DFT results

Crystal, Space group, Functional, Computed Eg [eV]
NiAs-type MgS, "P63/mmc, hexagonal", HSE06, 4.44